Simulation summary

With r2SCAN+rVV10, we obtain for CaPt2In7 in I4/mmm a magnetic moment of 0.00 μB per atom.

With DFT (r2SCAN), we obtain for CsSc(SeO3)2 in Pnma a vibrational free energy (50 K) of 61 meV/atom, a vibrational free energy (100 K) of 57 meV/atom, a vibrational free energy (200 K) of 42 meV/atom, a vibrational free energy (298 K) of 19 meV/atom, a vibrational free energy (600 K) of -88 meV/atom and a vibrational free energy (1000 K) of -285 meV/atom.

Calculations on Au2SiTe3 in Cc with r2SCAN+rVV10 yield a band centre from the valence band top (filled shells, Te 5p) of -3.14 eV.

Calculations on Sr3GaRhO6 in R-3c with DFT (r2SCAN) yield an elastic constant (C11) of 222 GPa, an elastic constant (C12) of 85.0 GPa, an elastic constant (C13) of 61.0 GPa, an elastic constant (C33) of 283 GPa, an elastic constant (C44) of 53.3 GPa and an elastic constant (C14) of 10.2 GPa.

Calculations on InSiTe3 in C2/m with r2SCAN+rVV10 yield a shear modulus of 14.8 GPa, a Young's modulus of 37.3 GPa, a Poisson ratio of 0.26, a density of 5.52 g/cm³, a hydrostatic bulk modulus of 22.3 GPa and a universal anisotropy index of 3.6.

Calculations on a magnesium interstitial in alpha-mercury sulfide with r2SCAN+rVV10, against HSE06's band edges yield a defect's donor level, below the conduction-band bottom of 0.64 eV and a defect's deepest level, from the nearer band edge of 0.64 eV.

With HSE06 + spin-orbit coupling, we obtain for electrons in BaAl2Te4 in Cccm a Seebeck coefficient at 300 K (doping 1e+18 per cm³) of -346 μV/K, a Seebeck coefficient at 300 K (doping 1e+19 per cm³) of -162 μV/K and a Seebeck coefficient at 300 K (doping 1e+20 per cm³) of -46 μV/K.

Calculations on In2Te2S in Imm2 with r2SCAN+rVV10 and r2SCAN yield a strongest Raman line of 125 cm-1, a strongest Raman line percent of area of 43, a strongest Raman line efficiency of 12000 ×10⁻⁹ per cm per sr, a total Raman efficiency of 28000 ×10⁻⁹ per cm per sr and a mean electronic permittivity of 7.79.